compound & symmetry & functional & result \\
\hline
Ru3Sc3AsP2 & P-62m, #189 & r²SCAN & C11 323 GPa; C12 106 GPa; C13 120 GPa; C33 298 GPa; C44 97.2 GPa \\
usovite (Al2MgCaBa2F14) & - & r²SCAN & C46 -2.7 GPa \\
intermetallic Ta4W3Ru & Pmmm, #47 & r²SCAN & C11 448 GPa; C12 176 GPa; C13 171 GPa; C22 409 GPa; C23 205 GPa; C33 419 GPa \\
intermetallic La3Ru2In3 & C2/m, #12 & r²SCAN & C11 95.6 GPa; C12 61.1 GPa; C13 30.5 GPa; C22 118 GPa; C23 41.9 GPa; C33 132 GPa \\
C30H28B2N2O4 & P-1 & r2SCAN+rVV10 & C45 -2.5 GPa; C46 -1.3 GPa; C56 -2.0 GPa \\
BaGeV2O8 & P-3, #147 & r²SCAN & C11 81.2 GPa; C12 -4.9 GPa; C13 31.0 GPa; C33 93.5 GPa; C44 43.6 GPa; C14 5.1 GPa \\
PbBaGeO4 & P2_12_12_1, #19 & r²SCAN & C44 33.4 GPa; C55 33.5 GPa; C66 29.8 GPa \\
intermetallic Mg2Ag & I4/mmm, #139 & r²SCAN & C11 80.3 GPa; C12 50.6 GPa; C13 47.5 GPa; C33 57.6 GPa; C44 57.5 GPa; C66 55.6 GPa \\
Ti5Ge3 & I4/mcm & r²SCAN & C11 280 GPa; C12 60.4 GPa; C13 87.2 GPa; C33 183 GPa; C44 84.1 GPa; C66 87.5 GPa \\
intermetallic RuRhPt6 & C2/m, #12 & r²SCAN & C11 370 GPa; C12 207 GPa; C13 184 GPa; C22 361 GPa; C23 217 GPa; C33 384 GPa \\
GeV3O9 & Cc, #9 & r2SCAN+U and HSE06 & C46 1.3 GPa \\
MoCoSi & Pnma & r²SCAN & C11 399 GPa; C12 207 GPa; C13 139 GPa; C22 323 GPa; C23 208 GPa; C33 422 GPa \\
Cu2PtO4 & C2/m & r²SCAN & C11 150 GPa; C12 90.6 GPa; C13 86.9 GPa; C22 268 GPa; C23 129 GPa; C33 142 GPa \\
C12H10Cl2N2 & P-1, #2 & r2SCAN+rVV10 & C11 18.5 GPa; C12 8.7 GPa; C13 10.3 GPa; C22 17.6 GPa; C23 6.0 GPa; C33 35.3 GPa \\
intermetallic ZrVFe & Imma, #74 & r²SCAN & C11 216 GPa; C12 57.9 GPa; C13 89.0 GPa; C22 244 GPa; C23 83.4 GPa; C33 173 GPa \\
Zr3GeP & Cmcm & r²SCAN & C11 203 GPa; C12 98.4 GPa; C13 82.4 GPa; C22 137 GPa; C23 111 GPa; C33 219 GPa \\
Sc2Ti3Ga4 & P21/c & r²SCAN & C11 174 GPa; C12 84.7 GPa; C13 50.4 GPa; C22 170 GPa; C23 60.5 GPa; C33 199 GPa \\
barium palladium tin boride Ba2Pd6SnB & R-3m, #166 & r²SCAN & C11 115 GPa; C12 68.4 GPa; C13 76.1 GPa; C33 132 GPa; C44 27.1 GPa; C14 -6.6 GPa \\
VNi2Te2Se & P2_1/m, #11 & r2SCAN+rVV10 & C44 36.4 GPa; C55 17.7 GPa; C66 16.7 GPa; C15 2.5 GPa; C25 5.9 GPa; C35 24.5 GPa \\
LiNbO3-type nickel titanate & - & r2SCAN+U and HSE06 & C11 335 GPa; C12 148 GPa; C13 134 GPa; C33 296 GPa; C44 77.2 GPa; C14 8.9 GPa \\
Ga3AsTeSe2 & Cm, #8 & r2SCAN+rVV10 and r2SCAN & C46 5.3 GPa \\
Sr2Bi2O2S3 & C2/m & r²SCAN & C46 0.5 GPa \\
intermetallic Y3ScZn4 & R-3m, #166 & r²SCAN & C11 129 GPa; C12 42.2 GPa; C13 34.5 GPa; C33 134 GPa; C44 35.4 GPa; C14 -11.9 GPa \\
C12H13N3S & P-1 & r2SCAN+rVV10 & C45 -0.5 GPa; C46 0.2 GPa; C56 -0.1 GPa \\